Calculations on CuGeSr in No. 187 with r²SCAN yield a theoretical energy band gap of 0.00 eV.
With GGA-PBEsol, we obtain for Li2O in Fm-3m a lowest optical phonon frequency at Γ (imaginary shown as negative) of 446.1 cm⁻¹.